Simulation summary

When Na4SiO4 (P-1) is measured, the standard entropy is 46.8 cal/(mol K) (298 K). DFT-r2SCAN predicts that Na₄SiO₄ in No. 2 has an entropy of lattice vibrations at 50 K of 9.0 J/(mol K), an entropy of lattice vibrations at 100 K of 43.2 J/(mol K), an entropy of lattice vibrations at 200 K of 121.5 J/(mol K), an entropy of lattice vibrations at 298 K of 184.5 J/(mol K), an entropy of lattice vibrations at 600 K of 319.5 J/(mol K) and an entropy of lattice vibrations at 1000 K of 428.4 J/(mol K). DFT-r2SCAN gives MoLuO₄Cl in No. 2 an entropy of lattice vibrations at 50 K of 16.8 J/(mol K), an entropy of lattice vibrations at 100 K of 53.9 J/(mol K), an entropy of lattice vibrations at 200 K of 121.1 J/(mol K), an entropy of lattice vibrations at 298 K of 172.2 J/(mol K), an entropy of lattice vibrations at 600 K of 277.2 J/(mol K) and an entropy of lattice vibrations at 1000 K of 361.9 J/(mol K). DFT-r2SCAN predicts that RuLaGe₃ in No. 107 has an entropy of lattice vibrations at 50 K of 20.0 J/(mol K), an entropy of lattice vibrations at 100 K of 64.0 J/(mol K), an entropy of lattice vibrations at 200 K of 133.5 J/(mol K), an entropy of lattice vibrations at 298 K of 179.5 J/(mol K), an entropy of lattice vibrations at 600 K of 264.5 J/(mol K) and an entropy of lattice vibrations at 1000 K of 327.5 J/(mol K). DFT-r2SCAN predicts that Ag₂SiS₃ in No. 14 has an entropy of lattice vibrations at 50 K of 43.8 J/(mol K), an entropy of lattice vibrations at 100 K of 91.8 J/(mol K), an entropy of lattice vibrations at 200 K of 163.2 J/(mol K), an entropy of lattice vibrations at 298 K of 213.6 J/(mol K), an entropy of lattice vibrations at 600 K of 311.4 J/(mol K) and an entropy of lattice vibrations at 1000 K of 385.8 J/(mol K). DFT-r2SCAN gives perovskite GaGdO₃ an entropy of lattice vibrations at 50 K of 6.5 J/(mol K), an entropy of lattice vibrations at 100 K of 25.0 J/(mol K), an entropy of lattice vibrations at 200 K of 66.5 J/(mol K), an entropy of lattice vibrations at 298 K of 102.0 J/(mol K), an entropy of lattice vibrations at 600 K of 178.5 J/(mol K) and an entropy of lattice vibrations at 1000 K of 240.0 J/(mol K). r2SCAN+U gives V₂CrCsO₇ in No. 13 an entropy of lattice vibrations at 50 K of 19 J/(mol K), an entropy of lattice vibrations at 100 K of 58 J/(mol K), an entropy of lattice vibrations at 200 K of 141 J/(mol K), an entropy of lattice vibrations at 298 K of 213 J/(mol K), an entropy of lattice vibrations at 600 K of 373 J/(mol K) and an entropy of lattice vibrations at 1000 K of 505 J/(mol K). In experiments on CdGeAs2 (I-42d), the standard entropy is 153 J/(mol K) (298 K, integrated from measured Cp, low-temperature calorimetry). r2SCAN+rVV10 predicts that chalcopyrite CdGeAs₂ has an entropy of lattice vibrations at 50 K of 22.8 J/(mol K), an entropy of lattice vibrations at 100 K of 56.8 J/(mol K), an entropy of lattice vibrations at 200 K of 110.4 J/(mol K), an entropy of lattice vibrations at 298 K of 146.8 J/(mol K), an entropy of lattice vibrations at 600 K of 214.4 J/(mol K) and an entropy of lattice vibrations at 1000 K of 264.8 J/(mol K). DFT-r2SCAN gives TbNiIn2 in Cmcm an entropy of lattice vibrations at 50 K of 21.6 J/(mol K), an entropy of lattice vibrations at 100 K of 64.0 J/(mol K), an entropy of lattice vibrations at 200 K of 124.0 J/(mol K), an entropy of lattice vibrations at 298 K of 162.0 J/(mol K), an entropy of lattice vibrations at 600 K of 230.4 J/(mol K) and an entropy of lattice vibrations at 1000 K of 281.2 J/(mol K).